trilithium arsenide (P63/mmc) was studied in r²SCAN, where its hull distance equals 0.0 meV per atom, its cohesive energy of the solid equals 2.72 eV per atom and its density equals 2.49 g/cm^3. Experiment gives it a density of 2.42 g/cm³ (hexagonal, calculated density). Within r²SCAN+rVV10, Ba1 Li1 Pu1 Te3 (Cmcm) is found to have a Pu-site μ_spin magnitude (incl. SOC) of 4.77 Bohr magnetons.